Calculations on SrMgGe (Pnma) with PBEsol yield a unit cell volume of 301.8 Å³, a number of formula units Z of 4 and a volume per atom of 25.15 Å³. With HSE06, we obtain for KYIn2I5Cl (P1) a unit cell volume (Z = 1) of 457.2 Å³. Calculations on Hf2Co (I4/mcm) with LAK yield a cell volume V of 222.6 Å³ and a number of formula units Z of 4. Calculations on K2NiC2 (P-3m1) with r²SCAN+rVV10 yield a cell volume V (5 atoms) of 109.2 Å³. Calculations on Ba2MnNiO6 (P4/mmm) with MACE-MPA-0 (machine-learned potential) yield a unit cell volume (Z = 1) of 130.8 Å³. With r²SCAN+rVV10, we obtain for Ca2AlNbO6 (P2_1/c) a cell volume of 219.4 Å³ and a number of formula units Z of 2. Calculations on wurtzite boron phosphide with PBEsol yield a volume of the conventional unit cell (Z = 2) of 46.18 Å³ and a volume per atom of 11.55 Å³. Calculations on BaSr3In4N4 (I4mm) with r²SCAN+SOC yield a unit-cell volume of 519.4 Å³ and a number of formula units Z of 2. With r²SCAN, we obtain for C15 LaRu2 a unit cell volume of 452.9 Å³ and a number of atoms in the cell of 24. Calculations on NaLiC2O4·8H2O (P-1) with r²SCAN+rVV10 yield a conventional cell volume (Z = 1) of 245.1 Å³ and a volume per atom of 7.660 Å³. With rev-vdW-DF2, we obtain for C2HgN2 (I-42d) (remark: doubtful: it relaxed to a cell whose proportions differ from the given one's by over 8%) a cell volume V (Z = 8) of 863.1 Å³. With PBEsol, we obtain for Rb2ThAu2Te4 (C2/m) a unit-cell volume (18 atoms) of 620.6 Å³. Calculations on NaFeS3 (R-3) with HSE06 yield a conventional cell volume (hexagonal axes, 30 atoms) of 571.2 Å³. Calculations on RhAl2 (P4/mmm) with r²SCAN yield a unit cell volume (Z = 1) of 50.07 Å³. Calculations on Mg5HgSe4Te2 (P3m1) with LDA yield a conventional cell volume (12 atoms) of 341.8 Å³. With r²SCAN+rVV10, we obtain for HgTe2 (Pa-3) a conventional cell volume of 379.4 Å³ and a number of atoms in the cell of 12.